First-principles data

GeOSe (Cc) was studied in r2SCAN, where its O NQCC (absolute value) equals 7.51 MHz, its max. NQR freq. (O) equals 2.15 MHz, its EFG tensor eigenvalue Vzz for Se equals -42.3 ×10²¹ V/m² and its (Vxx − Vyy)/Vzz at the Se site equals 0.56.
Within r2SCAN, Ba6PtCu (P-31c) is found to have a calculated E_gap of 0.00 eV.
Sc2ZrRh4Zn (R-3m) was studied in r2SCAN, where its stiffness coefficient c11 equals 250 GPa, its stiffness coefficient c12 equals 125 GPa, its stiffness coefficient c13 equals 121 GPa, its stiffness coefficient c33 equals 252 GPa, its stiffness coefficient c44 equals 59.1 GPa and its stiffness coefficient c14 equals -3.5 GPa.
Mg3Rh2Hg (C2/m) was studied in r2SCAN, where its bulk modulus equals 105 GPa.
Within r2SCAN+rVV10 with HSE06 band edges, P63/mmc CuScO2(10-10) on I4/mmm CaO2(001) is found to have a VBO (CuScO2 relative to CaO2) of 1.82 eV and a CBO (CuScO2 relative to CaO2) of 0.365 eV.
Within r2SCAN, Pd2Se (C2/c) (remark: metallic, and in good metals electrons carry most of the heat) is found to have a ratio of bulk modulus to shear modulus of 4.67, a compressional wave velocity of 4.15 km/s, a vt of 1.69 km/s, a mean sound speed of 1.91 km/s, a Debye temperature θD of 224 K and a minimum lattice thermal conductivity of 0.65 W/(m K).
Within r2SCAN, Hf2AlGe3 (102) (Amm2) (terminated by a half layer of Ge, with Ge and Hf beneath) is found to have an E_vac − EF of 4.55 eV.
Within DD-RSH-CAM, Mn on Sc's site in Rb2YScTe4 (P2/m) is found to have an ε(0/-) − Ev of 0.13 eV and an Ec − ε(0/-) of 2.06 eV.
Within r2SCAN, La2Rh4Ga3Sn (P-4m2) is found to have a calculated band gap with SOC of 0.00 eV.
Electrons in BaZr(BO3)2 (R-3c) was studied in r2SCAN + SOC, where its Seebeck coefficient α for a doping density of 1e+18/cm³ at 600 K equals -651 uV/K, its Seebeck coefficient α for a doping density of 1e+19/cm³ at 600 K equals -453 uV/K, its Seebeck coefficient α for a doping density of 1e+20/cm³ at 600 K equals -260 uV/K and its Seebeck coefficient α for a doping density of 1e+21/cm³ at 600 K equals -99 uV/K.
Within r2SCAN, Zn2ZrTi3O10 (Pbcm) is found to have an enthalpy of formation of -2.95 eV/atom.
Within r2SCAN, Sr2YNbO6 (P21/c) is found to have a position of the strongest Raman peak of 780 cm^-1, an integrated intensity of the strongest Raman line as a percentage of the total of 29, a Raman efficiency dS/dΩ of the most intense line of 95 ×10⁻⁹ per cm per sr, a total Raman efficiency S_tot of 330 ×10⁻⁹ per cm per sr and a mean optical dielectric constant of 4.23.